Computed values

Compound	Symmetry	Case	Functional	Remark	Result
Li1 Mo4 Nd2 O16 Tl1	No. 15	substitutional niobium on the molybdenum site (Nb<sub>Mo</sub>), frac. coords [0.02, 0.06, 0.09], Wyckoff symbol 8f	HSE06	further charges may be stable; 4f levels left out	transition level above valence band (0/-1) 0.75 eV; transition level below conduction band (0/-1) 3.07 eV
ordered Mg<sub>0.25</sub>Zn<sub>0.75</sub>Se	No. 121	selenium interstitial (Se<sub>i</sub>)	HSE06	-	transition level above valence band (+2/+1) 0.31 eV; transition level below conduction band (+2/+1) 2.37 eV; transition level above valence band (+1/0) 0.34 eV; transition level below conduction band (+1/0) 2.34 eV
BaLaAuTeSe2	Cmcm	Y on Ba's site	DD-RSH-CAM	further charges may be stable	transition level above valence band (+1/-1) 1.61 eV; transition level below conduction band (+1/-1) 0.32 eV
Ba5SrO6	C2/m	interstitial O	HSE06	further charges may be stable	transition level above valence band (0/-2) 2.27 eV; transition level below conduction band (0/-2) 1.21 eV
ordered Mg<sub>0.75</sub>Zn<sub>0.25</sub>O	No. 215	oxygen interstitial (O<sub>i</sub>)	r2SCAN with HSE06 band edges	further charges may be stable	transition level above valence band (+1/0) 0.81 eV; transition level below conduction band (+1/0) 3.65 eV; transition level above valence band (0/-2) 3.78 eV; transition level below conduction band (0/-2) 0.67 eV
YAl7N8	Cm	Si on Al's site, site 4b at 0.25 0.26 0.51	HSE06	further charges may be stable	transition level above valence band (+1/0) 4.48 eV; transition level below conduction band (+1/0) 0.05 eV
lithium aluminum telluride (LiAlTe<sub>2</sub>)	No. 122	aluminum monovacancy (V<sub>Al</sub>)	HSE06	-	transition level above valence band (-2/-3) 1.99 eV; transition level below conduction band (-2/-3) 1.09 eV
rutile titanium dioxide	No. 136	substitutional fluorine on the oxygen site (F<sub>O</sub>)	r2SCAN with HSE06 band edges	further charges may be stable	transition level above valence band (+1/0) 3.20 eV; transition level below conduction band (+1/0) 0.18 eV
K-phase YSiO<sub>2</sub>N	No. 15	silicon monovacancy (V<sub>Si</sub>), frac. coords [0.22, 0.46, 0.12], Wyckoff symbol 8f	r2SCAN with HSE06 band edges	further charges may be stable; By its imaginary polar vibration the perfect crystal would distort at 0 K, and these numbers are for the undistorted form	transition level above valence band (+2/-1) 2.06 eV; transition level below conduction band (+2/-1) 3.71 eV; transition level above valence band (-1/-2) 2.88 eV; transition level below conduction band (-1/-2) 2.89 eV; transition level above valence band (-2/-4) 3.21 eV; transition level below conduction band (-2/-4) 2.56 eV
Bi2TeO6	P21/c	interstitial H	DD-RSH-CAM	further charges may be stable	transition level above valence band (+1/-1) 4.12 eV; transition level below conduction band (+1/-1) 1.97 eV
BaLa<sub>2</sub>PtO<sub>5</sub> (barium lanthanum platinum oxide)	No. 127	barium monovacancy (V<sub>Ba</sub>)	r2SCAN with HSE06 band edges	further charges may be stable	transition level above valence band (-1/-2) 0.67 eV; transition level below conduction band (-1/-2) 3.00 eV
YAB (YAB)	No. 155	substitutional nitrogen on the oxygen site (N<sub>O</sub>), 9e Wyckoff site, (x, y, z) = (0.41, 0, 0.5)	r2SCAN with HSE06 band edges	further charges may be stable	transition level above valence band (0/-1) 2.86 eV; transition level below conduction band (0/-1) 4.51 eV
chalcopyrite GaAlAs2	I-42d	As on Al's site	HSE06	-	transition level above valence band (+2/+1) 0.61 eV; transition level below conduction band (+2/+1) 1.47 eV; transition level above valence band (+1/0) 1.03 eV; transition level below conduction band (+1/0) 1.05 eV
KDyS2	R-3m	interstitial K	HSE06	4f levels left out	transition level above valence band (+1/0) 3.15 eV; transition level below conduction band (+1/0) 0.06 eV
Ca6 K2 O15 Si4	No. 13	silicon interstitial (Si<sub>i</sub>)	r2SCAN with HSE06 band edges	-	transition level above valence band (+4/+2) 2.29 eV; transition level below conduction band (+4/+2) 4.36 eV; transition level above valence band (+2/0) 4.36 eV; transition level below conduction band (+2/0) 2.30 eV; transition level above valence band (0/-2) 4.61 eV; transition level below conduction band (0/-2) 2.05 eV
AgCoO2	P63/mmc	interstitial H	r2SCAN with HSE06 band edges	further charges may be stable	transition level above valence band (+1/0) 2.08 eV; transition level below conduction band (+1/0) 0.68 eV
Al<sub>2</sub>MoO<sub>6</sub> (aluminum molybdenum oxide)	No. 136	molybdenum monovacancy (V<sub>Mo</sub>)	HSE06	-	transition level above valence band (-2/-3) 2.16 eV; transition level below conduction band (-2/-3) 0.05 eV
RbBe2P3O10	C2/c	interstitial H	r2SCAN with HSE06 band edges	-	transition level above valence band (+1/-1) 4.08 eV; transition level below conduction band (+1/-1) 3.52 eV
Ca2 O10 Si2 Sn1 Ti1	No. 2	substitutional phosphorus on the silicon site (P<sub>Si</sub>)	r2SCAN with HSE06 band edges	further charges may be stable	transition level above valence band (+1/0) 3.83 eV; transition level below conduction band (+1/0) 1.22 eV
CsHoCdTe<sub>3</sub> (cesium holmium cadmium telluride)	No. 63	substitutional barium on the cesium site (Ba<sub>Cs</sub>)	HSE06	4f levels left out	transition level above valence band (+1/-1) 2.00 eV; transition level below conduction band (+1/-1) 0.19 eV
K<sub>4</sub>(H<sub>2</sub>P<sub>2</sub>O<sub>7</sub>)<sub>2</sub>·H<sub>2</sub>O	No. 15	substitutional fluorine on the oxygen site (F<sub>O</sub>), 4e Wyckoff site, (x, y, z) = (0, 0.5, 0.25)	DD-RSH-CAM	-	transition level above valence band (+1/-1) 6.93 eV; transition level below conduction band (+1/-1) 3.52 eV
lithium calcium germanate (Li<sub>2</sub>CaGeO<sub>4</sub>)	No. 121	substitutional lanthanum on the calcium site (La<sub>Ca</sub>)	DD-RSH-CAM	-	transition level above valence band (+1/-1) 6.84 eV; transition level below conduction band (+1/-1) 1.35 eV
luzonite-type In<sub>0.25</sub>Ga<sub>0.75</sub>N	-	hydrogen in an interstitial position (H<sub>i</sub>)	DD-RSH-CAM	-	transition level above valence band (+1/0) 2.38 eV; transition level below conduction band (+1/0) 0.02 eV
ordered In<sub>0.75</sub>Al<sub>0.25</sub>As	No. 215	substitutional magnesium on the aluminum site (Mg<sub>Al</sub>)	r2SCAN+rVV10 with HSE06 band edges	-	transition level above valence band (0/-1) 0.04 eV; transition level below conduction band (0/-1) 0.99 eV